First-principles data

Cu2WO4 (space group No. 2), carbon atom occupying an oxygen lattice site, Wyckoff site 2i, x = 0.13, y = 0.66, z = 0.6 by r2SCAN with HSE06 band edges => Franck–Condon relaxation energy on electron trapping by the 0 charge state 0.34 eV, mean phonon energy Eph for capture of an electron by the 0 charge state 46 meV, luminescence band width at 300 K for capture of an electron by the defect with charge 0 0.35 eV